DFT results

According to the learned potential PET-MAD, at its own relaxed structure and not DFT's, Cu4BiS4 (#166) has a V (MLIP-relaxed) of 18.50 Å^3/atom, a ML-potential formation energy at its own relaxed geometry of -0.265 eV per atom and an energy above hull (E_hull) from relaxation with only a machine learning interatomic potential of 37 meV/atom.

At the r²SCAN+U+rVV10 level, VCuBr4 (#63) shows a ρ of 4.90 g/cm³.